{"formula": "HfSiC2", "sg": "P-4m2", "xc": "PBEsol", "cell volume V (Z = 1) [Å³]": 51.73}